First-principles data

| Compound | Symmetry | Functional | Mean spacing of the layers [Å] |
|---|---|---|---|
| TaMn2S6 | C2/m, monoclinic | r2SCAN+rVV10 | 5.755 |